Compound & Symmetry & Method & Result \\
\hline
orthorhombic FrK3Cl4 & Cmmm & rev-vdW-DF2 & unit cell volume (16 atoms) 546.9 Å³; volume per atom 34.18 Å³ \\
Ag5Pd & P-62m & DFT-HSE06 & unit cell volume (6 atoms) 103.3 Å³ \\